Calculated properties

Compound	Space group	Theory	Result
rubidium potassium zinc telluride (RbKZn3Te4)	Ima2	r²SCAN+rVV10	unit cell volume 1135 Å³; number of atoms in the cell 36; volume per atom 31.54 Å³
hcp Re	P6_3/mmc	PBEsol	unit cell volume (2 atoms) 29.11 Å³; volume per atom 14.55 Å³